Computed values

| formula | space group | case | theory | phonon frequency at which cumulative κ_lat reaches 50% of the total [cm⁻¹] | phonon frequency at which cumulative κ_lat reaches 90% of the total [cm⁻¹] |
|---|---|---|---|---|---|
| BaRhF5 | No. 19 | evaluated at temperature T = 300 K | DFT-r2SCAN | 43 | 108 |
| delafossite CuCoO2 | R-3m | at 600 K | r2SCAN+U | 155 | 306 |